Calculated properties

compound & space group & system & method & theoretical band gap with all the Li removed [eV] \\
\hline
lithium cobalt phosphate (LiCoPO4) & No. 7 & element: Li & r2SCAN+U & 1.52 \\
AsFFeLiO$_{4}$ & P$\bar{1}$, No. 2 & element: Li & r2SCAN+U & 0.81 \\